Q: What does r²SCAN, harmonic, at constant volume give for Ga2Mn (space group #123)?
A: The harmonic heat capacity CV at 298 K (r2SCAN) is 71.1 J/(mol K).

Task: estimate the r²SCAN, harmonic, at constant volume result for BiKF4 (space group #62) (element: F).
Answer: harmonic heat capacity CV at 298 K (r2SCAN) 136.8 J/(mol K)

Q: What does r²SCAN+rVV10, harmonic, at constant volume give for Mg3Ga2S6 (space group R-3m)?
A: The harmonic heat capacity CV at 298 K (r2SCAN) is 244 J/(mol K).

Q: What does r²SCAN+rVV10, harmonic, at constant volume give for cotunnite-type SrH2 (space group Pnma)?
A: The harmonic heat capacity CV at 298 K (r2SCAN) is 40.8 J/(mol K).
When SrH2 (Pnma) is measured, the heat capacity is 9.61 cal/(mol K) (298.15 K).

Q: What does r²SCAN+rVV10, harmonic, at constant volume give for Sc3BiTe2 (space group #71)?
A: The harmonic heat capacity CV at 298 K (r2SCAN) is 144.0 J/(mol K).

Q: What does r²SCAN+rVV10, harmonic, at constant volume give for SnS (space group Pnma)?
A: The harmonic heat capacity CV at 298 K (r2SCAN) is 47.2 J/(mol K).
Experimentally, it has a heat capacity of 11.8 cal/(mol K) (298 K).

Q: What does r²SCAN, harmonic, at constant volume give for pyrochlore cadmium pyrotantalate (Cd2Ta2O7) (element: Cd)?
A: The harmonic heat capacity CV at 298 K (r2SCAN) is 219 J/(mol K).

Q: What does r²SCAN, harmonic, at constant volume give for Ga3NiZr2 (space group #8)?
A: The harmonic heat capacity CV at 298 K (r2SCAN) is 141.0 J/(mol K).